orthorhombic ordered Hg0.5Zn0.5S [No. 31] by Stillinger-Weber (force field) → lowest zone-center optical phonon frequency (negative if imaginary) 58.71 cm^-1
D022 NbPd3 [No. 139], +5.4% shear strain between [110] and [001] by HSE06 → lowest zone-center optical phonon frequency (negative if imaginary) 130.2 cm^-1
Nb3MoRu2 [P4/mmm] by HSE06 → lowest zone-center optical phonon frequency (negative if imaginary) 97.45 cm^-1
rhombohedral As3 B7 P2 Sb2 [No. 160] by PET-OMAD-S+D3(BJ) (machine-learned potential) → lowest zone-center optical phonon frequency (negative if imaginary) 56.92 cm^-1, directionally averaged lattice thermal conductivity κL at room temperature 135.7 W/m-K, in-plane (⊥ c) lattice thermal conductivity at room temperature 179.7 W/m-K, c-axis component of the lattice thermal conductivity tensor at room temperature 47.68 W/m-K, directionally averaged lattice thermal conductivity at room temperature without isotope scattering 147.2 W/m-K
orthorhombic MoP (molybdenum phosphide) [No. 63] by HSE06 → lowest zone-center optical phonon frequency (negative if imaginary) -32.65 cm^-1
cubic ScCdNi4 intermetallic [No. 216] by PBEsol → lowest zone-center optical phonon frequency (negative if imaginary) 132.0 cm^-1
trigonal Al1 As2 In3 Sb2 [No. 156] by PET-OMat-S (machine-learned potential) → lowest zone-center optical phonon frequency (negative if imaginary) 24.23 cm^-1, directionally averaged lattice thermal conductivity κL at room temperature 5.351 W/m-K, in-plane (⊥ c) lattice thermal conductivity at room temperature 6.092 W/m-K, c-axis component of the lattice thermal conductivity tensor at room temperature 3.868 W/m-K, directionally averaged lattice thermal conductivity at room temperature without isotope scattering 5.362 W/m-K
trigonal La2CuAl3 intermetallic [No. 156] by MACE-MPA-0 (machine-learned potential) → lowest zone-center optical phonon frequency (negative if imaginary) 37.75 cm^-1
orthorhombic Re3Fe3Ga2 intermetallic [No. 47] by MACE-MPA-0 (machine-learned potential) → lowest zone-center optical phonon frequency (negative if imaginary) 27.21 cm^-1
tetragonal ruthenium copper silicide Ru3CuSi2 [No. 123] by PBEsol → lowest zone-center optical phonon frequency (negative if imaginary) 68.73 cm^-1
ScAuS2 [P3m1] by r2SCAN+D3(BJ)-ATM → lowest zone-center optical phonon frequency (negative if imaginary) -77.62 cm^-1, mean high-frequency relative permittivity 9.639, n∞ (orientational average) 3.105
rhombohedral ZnZrF6 (zinc hexafluorozirconate) [No. 148], +0.8% uniaxial strain along [0001] by r²SCAN → lowest zone-center optical phonon frequency (negative if imaginary) 14.77 cm^-1, mean high-frequency relative permittivity 2.116, n∞ (orientational average) 1.455, birefringence (ne − no) 0.006
LiBeAs [P4/nmm], +3% biaxial strain in the (100) plane by PBEsol → lowest zone-center optical phonon frequency (negative if imaginary) 110.4 cm^-1, directionally averaged lattice thermal conductivity κL at room temperature 6.003 W/m-K, in-plane (⊥ c) lattice thermal conductivity at room temperature 7.884 W/m-K, c-axis component of the lattice thermal conductivity tensor at room temperature 2.241 W/m-K, directionally averaged lattice thermal conductivity at room temperature without isotope scattering 6.011 W/m-K
monoclinic GeS2 (germanium disulfide) [No. 14] by HSE06+D3(BJ) → lowest zone-center optical phonon frequency (negative if imaginary) 64.92 cm^-1
rhombohedral cadmium tin sulfide CdSnS3 [No. 148] by LDA → lowest zone-center optical phonon frequency (negative if imaginary) 43.39 cm^-1
rhombohedral B1 Br2 Mg1 O3 Rb1 Zn1 [No. 146], on the lattice of KMgZnBO3Br2 by PBEsol → lowest zone-center optical phonon frequency (negative if imaginary) 28.72 cm^-1
rhombohedral CoNi3 intermetallic [No. 166], +2.4% biaxial strain in the (0001) plane by r²SCAN → lowest zone-center optical phonon frequency (negative if imaginary) 104.5 cm^-1
HfZn3 [P4/mmm] by HSE06 → lowest zone-center optical phonon frequency (negative if imaginary) 102.9 cm^-1
trigonal Ag2 Cs1 O8 P2 Sc1 [No. 164], on the lattice of CsK2ScP2O8 by HSE06 → lowest zone-center optical phonon frequency (negative if imaginary) -149.0 cm^-1
orthorhombic Al2 Au4 Ga1 In1 S8 [No. 38] by PET-OMat-S+D3(BJ) (machine-learned potential) → lowest zone-center optical phonon frequency (negative if imaginary) -31.46 cm^-1
tetragonal MnAlGe (manganese aluminum germanide) [No. 107] by BEEF-vdW → lowest zone-center optical phonon frequency (negative if imaginary) 215.7 cm^-1
monoclinic Cd2 Mg1 O3 S1 Zn1 [No. 6], +0.8% uniaxial strain along [010] by PBEsol → lowest zone-center optical phonon frequency (negative if imaginary) 61.26 cm^-1
trigonal Ge1 In1 S1 Sb1 [No. 156], on the lattice of InGeAsS by PET-OMAD-S+D3(BJ) (machine-learned potential) → lowest zone-center optical phonon frequency (negative if imaginary) 40.12 cm^-1
orthorhombic lanthanum gold sulfide LaAuS2 [No. 58] by r²SCAN → lowest zone-center optical phonon frequency (negative if imaginary) 36.54 cm^-1, directionally averaged lattice thermal conductivity κL at room temperature 2.158 W/m-K, directionally averaged lattice thermal conductivity at room temperature without isotope scattering 2.162 W/m-K